Calculated properties

SOGGA run on Ir2ZnGe [Fm-3m, cubic] finished: electronic DOS in a window of about ±0.2 eV centered on the Fermi energy = 0.397 states/eV per atom, Fermi-surface average of v_F = 3.654 10⁵ m/s, modulus of rigidity (Hill average) = 53.84 GPa, VRH-averaged elastic modulus E = 151.0 GPa, second-order elastic constant C11 = 294.9 GPa, second-order elastic constant C12 = 236.7 GPa
r2SCAN+rVV10 with HSE06 band edges run on cubic barium stannate (110) with a trigonal germanium nitride (10-10) overlayer finished: VBO (Ge3N4 − BaSnO3) = 2.36 eV, CBO (Ge3N4 − BaSnO3) = 3.60 eV
r2SCAN+U+rVV10 run on BiCrO4 [P2/c, monoclinic] finished: mean net atomic charge of Bi from Bader analysis = 2.12 e, mean net atomic charge of Cr from Bader analysis = 2.10 e, mean net atomic charge of O from Bader analysis = -1.05 e
r2SCAN+rVV10 with HSE06 band edges run on 1L-tin diselenide/1L-magnesium thioaluminate (remark: this method failed a lab check: barrier for holes) finished: VBO (MgAl2S4 − SnSe2) = 0.559 eV
r2SCAN run on interface between Zr2Ag and gallium nitride (10-10) finished: interface energy per unit area = -0.72 J m⁻²
r2SCAN run on Mg5CuAu6 [Immm, orthorhombic] finished: imaginary dielectric function ε_2 (interband only) at 3 eV = 4.2, imaginary dielectric function ε_2 (interband only) at 5 eV = 2.7
r2SCAN run on full-Heusler Co2FeSi finished: reflectivity (450 nm) = 60 %, reflectivity (550 nm) = 62 %, reflectivity (633 nm) = 51 %, reflectivity (650 nm) = 48 %
r2SCAN run on Ru3Sn2Si [Cmmm, orthorhombic] (remark: without LO-TO splitting) finished: highest optical phonon frequency at Γ = 338 cm-1